Computed values

tetragonal intermetallic ZrTiNb4Cd2 (P-4m2), periodic 1/1 multilayer | r²SCAN | calculated band gap: 0.00 eV
C4H5NO4S (P-1) | GW (G0W0@r2SCAN) | calculated band gap: 6.56 eV
Na3Tl(PO4)2 (C2/m) | HSE | calculated band gap: 3.61 eV
YSc2InN4 (I4/mmm), +1% uniaxial strain along [110] | HSE | calculated band gap: 1.65 eV